Formula; Space group; System; Method; Remark; Result; measured
FrK4H5; C2/m, No. 12; -; r2SCAN+rVV10; without LO-TO splitting; top zone-centre optical mode 793 cm^-1; -
RuTeSe; P213; temperature: 600, carriers: holes, doping: 19; r2SCAN meta-GGA; -; "ion-clamped dielectric constant passed to AMSET 16.7; low-frequency dielectric constant used as input to AMSET 21.9; effective PO phonon energy ħω_PO 32 meV; P-wave modulus (AMSET input) 251 GPa"; -
ZrTa3Ni2; Fmm2, No. 42; -; r2SCAN meta-GGA; -; "C11 325 GPa; C12 134 GPa; C13 133 GPa; C22 274 GPa; C23 210 GPa; C33 255 GPa"; -
CrPt3; I4/mmm; spins parallel; TM; -; "mean density of states in a window of roughly ±0.4 eV centred on E_F 1.006 states/eV per atom; spin polarization ratio near the Fermi energy 40.12 %; max. atomic spin moment m_s 2.331 μB"; CrPt3 (Pm-3m): ordered moment = 2.22 μB (for Cr, 300 K, ordered alloy)
MgB2C2; Pnnm, No. 58; shear strain of +3.6% between the [010] and [001] directions; r2SCAN+D3(BJ)-ATM; without LO-TO splitting; top zone-centre optical mode 1172 cm^-1; -
Ba2Sn; Pnma, No. 62; -; HSE06+SOC; -; "undoped electrical conductivity over relaxation time along the c axis at 300 K 0.00034 ×10¹⁸ per Ω m s; undoped electrical conductivity over relaxation time along the c axis at 600 K 0.041 ×10¹⁸ per Ω m s; undoped electrical conductivity over relaxation time along the c axis at 900 K 0.28 ×10¹⁸ per Ω m s"; -
BaTiO3(110) [P4mm]/Pb2O3(100) [P21/c] heterojunction; -; -; r2SCAN+rVV10 with HSE06 band edges; -; "barrier height for holes going from BaTiO3 to Pb2O3 -1.16 eV; barrier height for electrons going from Pb2O3 to BaTiO3 0.14 eV"; -
La2Cu4Ga3Al; P-4m2, No. 115; -; r2SCAN meta-GGA; -; "magnitude of the Al quadrupole coupling constant 5.79 MHz; highest Al NQR frequency 1.74 MHz"; -